DFT results

Sc₅Co₂ in C2/c, monoclinic / PBEsol+DMFT at 600 K with a fixed double counting / proportion of states on the magnetic ions at the poorer edge of the DMFT band gap, defined as 0 if the gap is absent or set by a broad band 0.00 % / electronic heat capacity coefficient by DMFT 22.82 mJ/(mol K²)
TiNbMn3Fe in P63mc, double counting: fixed, bands: r2scan, kelvin: 600 / r2SCAN+DMFT at 600 K with a fixed double counting / proportion of states on the magnetic ions at the poorer edge of the DMFT band gap, defined as 0 if the gap is absent or set by a broad band 0.00 % / electronic heat capacity coefficient by DMFT 34.2 mJ/(mol K²)
TiGe in Pnma, orthorhombic / r2SCAN+DMFT at 600 K with a fixed double counting / proportion of states on the magnetic ions at the poorer edge of the DMFT band gap, defined as 0 if the gap is absent or set by a broad band 0.00 % / electronic heat capacity coefficient by DMFT 1.126 mJ/(mol K²)
Sr3Ni4Zn4 in Immm, double counting: fixed, bands: pbesol, kelvin: 600 / PBEsol+DMFT at 600 K with a fixed double counting / proportion of states on the magnetic ions at the poorer edge of the DMFT band gap, defined as 0 if the gap is absent or set by a broad band 0.00 % / electronic heat capacity coefficient by DMFT 16.1 mJ/(mol K²)
ZrTi₂ in P6/mmm, hexagonal / PBEsol+DMFT at 600 K with a fixed double counting / proportion of states on the magnetic ions at the poorer edge of the DMFT band gap, defined as 0 if the gap is absent or set by a broad band 0.00 % / electronic heat capacity coefficient by DMFT 9.45 mJ/(mol K²)
Co₇Si in Fm3̄m, cubic / PBEsol+DMFT at 600 K with a fixed double counting / proportion of states on the magnetic ions at the poorer edge of the DMFT band gap, defined as 0 if the gap is absent or set by a broad band 0.00 % / electronic heat capacity coefficient by DMFT 69.6 mJ/(mol K²)
YCo2Ga3 in P6/mmm, double counting: fixed, bands: r2scan, kelvin: 600 / r2SCAN+DMFT at 600 K with a fixed double counting / proportion of states on the magnetic ions at the poorer edge of the DMFT band gap, defined as 0 if the gap is absent or set by a broad band 0.00 % / electronic heat capacity coefficient by DMFT 17.64 mJ/(mol K²)
VTe₂ in C2/m, monoclinic / r2SCAN+DMFT at 600 K with a fixed double counting / proportion of states on the magnetic ions at the poorer edge of the DMFT band gap, defined as 0 if the gap is absent or set by a broad band 0.00 % / electronic heat capacity coefficient by DMFT 19.8 mJ/(mol K²)
Zr₃Co₃Ge₂As in P6̄2m, hexagonal, double counting: fixed, bands: pbesol, kelvin: 600 / PBEsol+DMFT at 600 K with a fixed double counting / proportion of states on the magnetic ions at the poorer edge of the DMFT band gap, defined as 0 if the gap is absent or set by a broad band 0.00 % / electronic heat capacity coefficient by DMFT 46.8 mJ/(mol K²)
V₃Te₂ in I4/mmm, tetragonal / r2SCAN+DMFT at 600 K with a fixed double counting / proportion of states on the magnetic ions at the poorer edge of the DMFT band gap, defined as 0 if the gap is absent or set by a broad band 0.00 % / electronic heat capacity coefficient by DMFT 12.0 mJ/(mol K²)
Ni₃BeSi₄ in R3̄m, rhombohedral, double counting: fixed, bands: pbesol, kelvin: 600 / PBEsol+DMFT at 600 K with a fixed double counting / proportion of states on the magnetic ions at the poorer edge of the DMFT band gap, defined as 0 if the gap is absent or set by a broad band 0.00 % / electronic heat capacity coefficient by DMFT 4.0 mJ/(mol K²)
Ti₃NbC₄ in Cmmm, orthorhombic / PBEsol+DMFT at 600 K with a fixed double counting / proportion of states on the magnetic ions at the poorer edge of the DMFT band gap, defined as 0 if the gap is absent or set by a broad band 0.00 % / electronic heat capacity coefficient by DMFT 4.8 mJ/(mol K²)
Ti2BC in Cmcm / r2SCAN+DMFT at 600 K with a fixed double counting / proportion of states on the magnetic ions at the poorer edge of the DMFT band gap, defined as 0 if the gap is absent or set by a broad band 0.00 % / electronic heat capacity coefficient by DMFT 3.48 mJ/(mol K²)
MnFeB₂ in Amm2, orthorhombic / r2SCAN+DMFT at 600 K with a fixed double counting / proportion of states on the magnetic ions at the poorer edge of the DMFT band gap, defined as 0 if the gap is absent or set by a broad band 0.00 % / electronic heat capacity coefficient by DMFT 50.36 mJ/(mol K²)
TiNbMn3Al in P63mc, double counting: fixed, bands: r2scan, kelvin: 600 / r2SCAN+DMFT at 600 K with a fixed double counting / proportion of states on the magnetic ions at the poorer edge of the DMFT band gap, defined as 0 if the gap is absent or set by a broad band 0.00 % / electronic heat capacity coefficient by DMFT 27.0 mJ/(mol K²)
Ni₅Ir in C2/m, monoclinic / PBEsol+DMFT at 600 K with a fixed double counting / proportion of states on the magnetic ions at the poorer edge of the DMFT band gap, defined as 0 if the gap is absent or set by a broad band 0.00 % / electronic heat capacity coefficient by DMFT 42.6 mJ/(mol K²)